crystal & symmetry & case & method & result \\
\hline
CdBe2Se3 & #43 & - & r²SCAN+rVV10 & density-of-states mass of the electrons 0.26 mₑ; density-of-states mass of the holes 1.08 mₑ; electrons' least distance to the next band, among the states near their edge 0.00 eV; electron mass in the lightest direction 0.22 mₑ; electron mass in the heaviest direction 0.30 mₑ; distance from the electrons' edge to the other spin's 0.00 eV \\
TaMoN & #129 & Ag_Mo, with 12.5% silver & r²SCAN+SOC & density of states within about 0.4 eV of the Fermi level 0.360 states/eV per atom \\
Hf2Pt9Zn & #123 & - & DFT-r2SCAN & nearest neighbours (Pt–Pt) 2.77 Å; nearest neighbours (Pt–Zn) 2.77 Å; nearest neighbours (Hf–Pt) 2.78 Å \\
La6NbO12 & #148 & - & DFT-r2SCAN & mean Bader basin volume (La) 18.7 Å³; mean Bader basin volume (Nb) 9.4 Å³; mean Bader basin volume (O) 15.3 Å³ \\
SrPuN2 & #166 & - & DFT-HSE06 & theoretical least direct gap 1.16 eV \\
NbSi4C5 & #44 & - & DFT (LDA) & density of states within about 0.2 eV of the Fermi level 0.214 states/eV per atom \\
La2Ta3O8S2 & #58 & - & r²SCAN shifted to the HSE06 gap & refractive index at 589 nm (along a) 2.34; refractive index at 589 nm (along b) 2.43; refractive index at 589 nm (along c) 2.79 \\
thortveitite-type cobalt pyroarsenate & - & - & r²SCAN+U & density 4.80 g/cm³ \\
MgCoNi & Imma & - & DFT-r2SCAN & reflectance (450 nm) 59 %; reflectance (550 nm) 64 %; reflectance (633 nm) 66 %; reflectance (650 nm) 67 % \\
ZnRuCl6 & #12 & - & r²SCAN+rVV10 & mean electron effective mass 5.20 electron masses \\
Fm-3m scandium dodecaboride (111) deposited on I4/mmm TaNi2(110) & - & - & r²SCAN+rVV10 & shortest distance across 2.03 Å \\
MgCr2O6 & Amm2 & - & r²SCAN+U & mean field temperature 144 K; Curie Weiss temperature 144 K \\